Calculated properties

Task: estimate the DFT (r2SCAN) result for tetragonal Mg$_6$CdZnO$_8$ (P4/mmm, #123).
Answer: wavenumber ν̃ of the most intense IR line 304 cm^-1, infrared intensity I$_{IR}$ of the strongest IR-active phonon 5083 km/mol, total infrared intensity 9879 km/mol and wavenumber of the highest-lying longitudinal polar phonon 686 cm^-1